DFT results

Li2Ta4O11 in R-3c, (01-12) face, outermost layer a half-occupied layer of Li, subsurface O, from the bulk band edges by DFT-HSE06 => CBM depth below vacuum 4.40 eV
CrFeNi2 in I-4m2 by DFT-r2SCAN => electronic density of states at the Fermi level N(EF) 0.73 per eV per atom
BiCuSF2 in Cmcm by DFT-r2SCAN => ε(0) 56.6
AuNb(PO4)2 in C2/m by r2SCAN+SOC (remark: The undoped crystal's own electrons and holes change the coefficient by 10 μV/K or more up to 10¹⁹ per cm³ at 900 K, and the second set's often at heavier doping and lower temperature too. Those values hang on the gap, and on giving electrons and holes the same relaxation time. r2SCAN usually makes a gap too narrow. HSE06 gives these bands a gap of 2.25 eV; The holes are so heavy that they may hop rather than move in bands, which the calculation assumes) => undoped thermopower S at 900 K with relaxation time inversely proportional to the DOS -796 μV K⁻¹
BaScSb in P4/nmm by DFT-PBEsol => maximum zone-centre vibrational frequency of the computational cell 226.4 cm⁻¹
orthorhombic CrSBr(001)/cubic MgSe2(100) junction by r2SCAN+rVV10 => work of separation (WoS) 0.22 J m-2, closest atomic contact across the interface 3.46 Å, interface dipole -0.19 eV
Bi3InTe6 in R3m by r2SCAN+rVV10 => splitting of the top two valence bands 0.21 eV
ReMoPSb3 in Cm by MACE-MPA-0 (machine-learned potential) => softest optical mode frequency at q = 0 (negative if unstable) 89.46 cm⁻¹